1. SnMgCu2Te4 (I-42m, no. 121): r2SCAN+rVV10 with HSE06 band edges p-type doping limit above the VBM -0.01 eV, n-type Fermi-level limit below the conduction band edge 0.48 eV
2. BiGeTe3 (P-31m, no. 162): r2SCAN+rVV10 with HSE06 band edges p-type doping limit above the VBM -0.36 eV, n-type Fermi-level limit below the conduction band edge 0.10 eV